Eu2Cu6P5 [I4/mmm] by r2SCAN → saturation magnetization 0.80 T, electron spin polarisation at εF 38 %
ScPuSe2 [R-3m] by r2SCAN → saturation magnetization 0.72 T, electron spin polarisation at εF 48 %